Computed values

## ZnMgS$_{2}$ (P$\bar{4}$m2, no. 115)
hybrid DFT (HSE06) results
calculated least direct gap: 3.85 eV